formula & space group & case & theory & remark & result \\
\hline
NaO$_{12}$P$_3$Sn$_2$ & R$\bar{3}$ & hole transport & HSE06 + spin-orbit coupling & The holes are so heavy that they may hop rather than move in bands, which the calculation assumes & Seebeck coefficient at 600 K (doping 1e+18 per cm³) 806 μV/K; Seebeck coefficient at 600 K (doping 1e+19 per cm³) 608 μV/K; Seebeck coefficient at 600 K (doping 1e+20 per cm³) 409 μV/K; Seebeck coefficient at 600 K (doping 1e+21 per cm³) 213 μV/K \\
Cu$_2$In$_2$S$_5$Zn & Cm & - & strained cells' levels (r²SCAN, without spin-orbit coupling) & - & holes' deformation potential 1.4 eV \\